Computed values

tetragonal Ni4Nb5P4 [I4/m, No. 87] was studied in r2SCAN, where its distance between the nearest nickel and phosphorus atoms equals 2.20 Å and its distance between the nearest niobium and phosphorus atoms equals 2.58 Å.
Within r2SCAN, monoclinic Ga3InSr3 [C2/m, No. 12] is found to have a ⟨V_Bader⟩(Sr) of 22.5 Å3, a ⟨V_Bader⟩(In) of 31.8 Å3 and a ⟨V_Bader⟩(Ga) of 34.9 Å3.
Within r2SCAN, orthorhombic AlRh2Sr2 [Immm, No. 71] is found to have an average Bader charge of Sr of 1.26 e, an average Bader charge of Rh of -1.92 e and an average Bader charge of Al of 1.33 e.
Within r2SCAN+rVV10, I41md TaP(001) on P6/mmm VB2(10-12) is found to have a closest atomic contact across the interface of 2.22 Å and a work function difference (TaP minus VB2) of 0.65 eV.
trigonal ZrHfN [P3m1, No. 156] was studied in mBEEF, where its average DOS within approximately ±0.2 eV of the Fermi level equals 0.818 states/eV per atom and its mean carrier speed at the Fermi energy equals 2.952 10⁵ m/s.
Within r2SCAN, Re on Mo's site next to Se on S's site in 2H-MoS2 [P63/mmc] (remark: the donor level of Re_Mo is probably too deep) is found to have a complex binding energy (energy released on pairing) for (Re_Mo-Se_S)^{1+} from Re_Mo^{1+} + Se_S^{0} of 0.03 eV and a complex binding energy (energy released on pairing) for (Re_Mo-Se_S)^{0} from Re_Mo^{0} + Se_S^{0} of 0.04 eV.
rhombohedral Ga2Al2PBi3 [R3m, No. 160] was studied in HSE06, where its calculated band gap equals 0.00 eV.
Within SevenNet-0+D3(BJ) (machine-learned potential), triclinic Bi3SbS4Br4 [P1, No. 1] (+2.4% (100) biaxial strain) (remark: without LO-TO splitting) is found to have a highest Γ-point phonon frequency of 297 cm^-1.
Within r2SCAN, the (110) surface of UO3 [I41/amd] (remark: perhaps lowered by a distortion) is found to have a specific surface energy of 0.67 J m-2.
Within r2SCAN, monoclinic GaCuTeS [Cc, No. 9] (remark: signs depend on the cell's orientation) is found to have a r23^ion of -0.52 pm/V, a r42^ion of -0.58 pm/V, a r51^ion of 0.62 pm/V, a r13^ion of 0.45 pm/V, a r53^ion of 0.66 pm/V and a r31^ion of -0.34 pm/V.
Within r2SCAN, orthorhombic AgNa4F5 [Immm, No. 71] is found to have a mean atomic volume of 12.8 Å³/atom.
orthorhombic Ni4HfSc2Ge2Si2 [Immm, No. 71] was studied in r2SCAN, where its distance between the nearest nickel and silicon atoms equals 2.34 Å, its distance between the nearest nickel and germanium atoms equals 2.41 Å, its distance between the nearest hafnium and germanium atoms equals 2.72 Å and its distance between the nearest scandium and nickel atoms equals 2.74 Å.
The (11-20) facet of trigonal Al3InAs2Sb2 [P3m1, No. 156] (thickness t = 8.5 Å) was studied in HSE03, where its conduction band minimum below the vacuum level equals 3.66 eV.
Within r2SCAN, hexagonal PbMg2N [P6_3/mmc, No. 194] is found to have a bulk modulus B of 69 GPa.
Within r2SCAN, a Sb_Ir center (site 2 of 2) in tetragonal Ir3Fe [P4/mmm, No. 123] (sublattice concentration 1/24) (remark: doubtful) is found to have a cell spin magnetic moment of 0.776 Bohr magnetons.
Within r2SCAN, Y5Sb3F [P63/mcm] is found to have an EFG Vzz (Sb) of 7.23 ×10²¹ V/m², a (Vxx − Vyy)/Vzz at the Sb site of 0.02, an unsigned quadrupole coupling constant (QCC) of Sb of 95.0 MHz, a highest pure quadrupole resonance frequency of antimony of 28.5 MHz, an EFG Vzz (F) of 0.96 ×10²¹ V/m² and a (Vxx − Vyy)/Vzz at the F site of 0.00.
Ba2SrAl2As4 [C2/m] (at 300 K) was studied in r2SCAN+rVV10, where its median group velocity of heat-carrying phonons along the direction of lowest thermal conductivity equals 1.5 km s⁻¹ and its median lifetime of heat-carrying phonons along the direction of lowest thermal conductivity equals 14 ps.
trigonal Sn3Ti2S7Se3 [P3m1, No. 156] was studied in HSE06+D3(BJ), where its mean atomic volume equals 21.2 Å³/atom.
Zr4Ga2Al9Si [Pmmm] was studied in r2SCAN, where its 3p orbital population per Al atom (occupied states) equals 2.1, its mean energy of the filled aluminum 3p states measured from the Fermi level equals -3.88 eV, its 3p orbital population per Si atom (occupied states) equals 2.7 and its mean energy of the filled silicon 3p states measured from the Fermi level equals -3.92 eV.
Within r2SCAN, a neutral Sn vacancy in SnS2 [Fd-3m] (Sn-rich) is found to have a net moment change of 0.0 Bohr magnetons.
Sc2ZnAl9 [P4/mmm] was studied in r2SCAN, where its interband imaginary permittivity ε″ at 3 eV equals 19 and its interband imaginary permittivity ε″ at 5 eV equals 6.1.
monoclinic Mn3CoMgO8 [C2/m, No. 12] was studied in r2SCAN+U, where its ΔHf equals -1.92 eV per atom.
Within r2SCAN, monoclinic GaRu2La6 [C2/m, No. 12] is found to have a 4s orbital population per Ga atom (occupied states) of 1.3, a mean energy of the filled gallium 4s states measured from the Fermi level of -5.77 eV, a 4p orbital population per Ga atom (occupied states) of 2.2 and a mean energy of the filled gallium 4p states measured from the Fermi level of -1.21 eV.
cubic Rh7Sr4P6 [Im-3m, No. 229] was studied in r2SCAN, where its EFG Vzz (Sr) equals 8.69 ×10²¹ V/m², its (Vxx − Vyy)/Vzz at the Sr site equals 0.00, its unsigned quadrupole coupling constant (QCC) of Sr equals 64.1 MHz, its highest pure quadrupole resonance frequency of strontium equals 10.7 MHz, its EFG Vzz (P) equals 1.97 ×10²¹ V/m² and its (Vxx − Vyy)/Vzz at the P site equals 0.04.